Computed values

* EuCs2Br2Cl2 (space group I4/mmm), Eu-151 Moessbauer spectrometry: r²SCAN+rVV10 isomer shift against EuF3 (Eu) -13.0 mm/s, quadrupole coupling (Eu) 3.49 mm/s, field gradient Vzz (Eu) 2.77 ×10²¹ V/m², field gradient's asymmetry (Eu) 0.00
* EuIrIn4 (space group Cmcm), 151Eu Mössbauer spectrum: r²SCAN isomer shift against EuF3 (Eu) -9.8 mm/s, quadrupole coupling (Eu) 13.69 mm/s, field gradient Vzz (Eu) 10.9 ×10²¹ V/m², field gradient's asymmetry (Eu) 0.11
* Pb2EuCa (space group P4/mmm), Eu-151 Moessbauer spectrometry: r²SCAN isomer shift against EuF3 (Eu) -9.3 mm/s, quadrupole coupling (Eu) -8.27 mm/s, field gradient Vzz (Eu) -6.58 ×10²¹ V/m², field gradient's asymmetry (Eu) 0.00
* RhEuF6 (space group Fm-3m), Eu-151 Moessbauer spectrometry: r²SCAN isomer shift against EuF3 (Eu) -1.1 mm/s
* CsEuO2 (space group P63/mmc), 151Eu Mössbauer spectrum: r²SCAN isomer shift against EuF3 (Eu) 0.9 mm/s
* LiEuMo2O8 (space group P2/c), 151Eu Mössbauer spectrum: r²SCAN isomer shift against EuF3 (Eu) 1.5 mm/s